| formula | functional | remark | result |
|---|---|---|---|
| I4/mmm WSi₂ (110)/R3̄m Sr₃P₂O₈ (0001) | r2SCAN+rVV10 | this method failed a lab check: work of separation | work of separation 0.580 J/m² |
| Fm3̄m ScAs (100)/I4/mcm Ta₂Ni (101) | r2SCAN+rVV10 | - | work of separation 2.65 J/m²; shortest distance across 2.50 Å; contact potential -0.10 eV |
| Pm3̄m LaMg (100)/P4̄m2 InGaSb₂ (001) [zincblende (100)] | r2SCAN+rVV10 | this method failed a lab check: work of separation | work of separation 2.36 J/m² |
| Cmce Bi₂TeO₆ (110)/P6₃mc BeO (101̄0) | r2SCAN+rVV10 | - | work of separation 1.55 J/m²; shortest distance across 1.61 Å; interface dipole -0.0890 eV |
| Fm3̄m Fe₃Al (110)/Cmcm BaPdS₂ (110) | r2SCAN+rVV10 | this method failed a lab check: work of separation | work of separation 1.97 J/m² |
| P6₃/mmc Zr (0001)/P3̄m1 Co₂AlSi₂ (0001) | r2SCAN+rVV10 | - | work of separation 4.14 J/m²; shortest distance across 2.63 Å; contact potential -0.719 eV |
| P6̄m2 MoC (112̄0)/I4/mmm NbPd₃ (112) | r2SCAN+rVV10 | - | work of separation 4.72 J/m²; shortest distance across 2.24 Å; contact potential -0.676 eV |
| P6₃/mmc Ti (101̄1)/P4₂/mnm IrO₂ (101) | r2SCAN+rVV10 | - | work of separation 6.43 J/m²; shortest distance across 1.89 Å; contact potential -1.53 eV |
| P6₃/mmc WS₂ (0001)/P3̄m1 Pr₂O₂S (0001), fit 2 | r2SCAN+rVV10 | - | work of separation 0.393 J/m²; shortest distance across 2.95 Å; interface dipole 0.122 eV |
| Fd3̄m YIr₂ (110)/Fm3̄m Rh₂P (110) | r2SCAN+rVV10 | - | work of separation 3.87 J/m²; shortest distance across 2.23 Å; contact potential -0.38 eV |
| Fd3̄m MgCu₂ (100)/R3̄m Bi₂Se₃ (0001), fit 2 | r2SCAN+rVV10 | this method failed a lab check: work of separation | work of separation 1.54 J/m² |
| P3̄m1 Ag₂F (101̄0)/P2₁3 ZrOS (100) | r2SCAN+rVV10 | this method failed a lab check: work of separation | work of separation 2.32 J/m² |
| La (111) deposited on zinc blende-type SiC (110) | r2SCAN+rVV10 | this method failed its lab check | work of separation 3.18 J/m²; work of adhesion (at most twice the metal's surface energy) 1.70 J/m²; contact angle 0 degrees |
| 2L-NbNiTe₅ | r2SCAN+rVV10 | this method failed a lab check: work of separation | work of separation 0.359 J/m² |
| Fm3̄m KCl (100)/Cmc2₁ K₂S₃ (110) | r2SCAN+rVV10 | - | work of separation 0.185 J/m²; shortest distance across 3.16 Å; interface dipole -0.0828 eV |
| P63/mmc Os(10-11) on Pnma TiSi(001), fit 4 | r2SCAN+rVV10 | - | work of separation 5.04 J/m²; shortest distance across 2.31 Å; contact potential 1.42 eV |